r2SCAN + spin-orbit coupling predicts that Na2Sn(C2O4)2 in #15 has a magnitude of the valence-band spin splitting of 0.00 meV, a linear-in-k valence-band spin-splitting parameter of 0.00 eV Å, a magnitude of the conduction-band spin splitting of 0.00 meV and a k-linear conduction-band spin-splitting coefficient of 0.00 eV Å.

r2SCAN + spin-orbit coupling gives NaPdIO6 in #149 a magnitude of the valence-band spin splitting of 86 meV and a magnitude of the conduction-band spin splitting of 9 meV.

r2SCAN + spin-orbit coupling gives C24H28B2CaN16O2 in #2 a magnitude of the valence-band spin splitting of 0.00 meV, a linear-in-k valence-band spin-splitting parameter of 0.00 eV Å, a magnitude of the conduction-band spin splitting of 0.00 meV and a k-linear conduction-band spin-splitting coefficient of 0.00 eV Å.

r2SCAN + spin-orbit coupling gives C7H11N3O in #11 a magnitude of the valence-band spin splitting of 0.00 meV, a linear-in-k valence-band spin-splitting parameter of 0.00 eV Å, a magnitude of the conduction-band spin splitting of 0.00 meV and a k-linear conduction-band spin-splitting coefficient of 0.00 eV Å.